First-principles data

AcK2RbCl6 (space group No. 14)
functional: r2SCAN+rVV10
energy above hull: 77 meV/atom
cohesive energy: 3.94 eV/atom
density: 2.95 g/cm³
formation energy with spin-orbit coupling: -2.502 eV/atom

NdTlSiS4 (space group No. 11)
functional: r2SCAN+rVV10
remark: 4f levels left out
energy above hull: 0.0 meV/atom
density: 4.84 g/cm³
formation energy with spin-orbit coupling: -1.349 eV/atom